DFT results

Calculations on tetragonal intermetallic Ta₂AuZn (space group P4/mmm, #123) with rSCAN yield a volume of the unit cell of 66.00 Å³ and a number of formula units Z of 1.
With MACE-MPA-0 (machine-learned potential), we obtain for cubic MoO₂ (molybdenum oxide) (space group Fm-3m, #225) a volume of the unit cell (12 atoms) of 128.6 Å³ and a volume per atom of 10.72 Å³.
Calculations on hexagonal intermetallic Sc₃Zn₂In₃ (space group P-62m, #189) with r²SCAN yield a volume of the unit cell (Z = 1) of 164.2 Å³.
Calculations on Cs2CdZrO4 (space group I-4) with optB88-vdW yield a volume of the unit cell of 349.3 Å³ and a number of atoms in the cell of 16.
With optPBE-vdW, we obtain for hexagonal Ba₃SrTa₂O₉ (barium strontium tantalum oxide) (space group P6₃/m, #176) a volume of the unit cell (Z = 2) of 507.4 Å³ and a volume per atom of 16.91 Å³.
With r2SCAN+rVV10, we obtain for cubic PdO₂ (palladium oxide) (space group Pa-3, #205) a volume of the unit cell of 115.9 Å³ and a number of formula units Z of 4.
With GGA-PBEsol, we obtain for sphalerite-type CdSe a volume of the unit cell (Z = 4) of 225.9 Å³.
With GGA-PBEsol, we obtain for tetragonal intermetallic Pt₂CuGa (space group P4/mmm, #123) a volume of the unit cell (Z = 1) of 55.18 Å³.